Calculated properties

Within DFT-PBEsol, Ag2As4Mg2Sr3 (space group P-3m1, trigonal) is found to have a conventional cell volume (Z = 1) of 268.8 Å³.